r2SCAN+rVV10 run on NiSi2(110) [Fm-3m]/CuGaS2(110) [I-42d] stack finished: shortest distance across = 2.34 Å, interface dipole = -0.22 eV
r2SCAN+rVV10 run on Ba3SSe2 [P-3m1, trigonal], at a temperature of 300 K finished: cubic forces at classical thermal displacements percent of harmonic = 20, four phonon percent of heat carrying phonons scattering = 10, tunnelling percent of conductivity = 2